First-principles data

NaCNS (Pbcm); CHGNet 0.3.0 (machine-learned potential); volume of the unit cell (16 atoms) 330.9 Å³
Ti-Fe compound Ti5Fe3 (Cmmm, #65); MACE-MPA-0 (machine-learned potential); volume of the unit cell (16 atoms) 220.9 Å³
plumbous iodide (Cmmm, #65); PBE; volume of the unit cell 1426 Å³; number of formula units Z 10
titanium ruthenium osmium germanide (TiRuOsGe) (F-43m, #216); r2SCAN; volume of the unit cell 222.9 Å³; number of atoms in the cell 16; volume per atom 13.93 Å³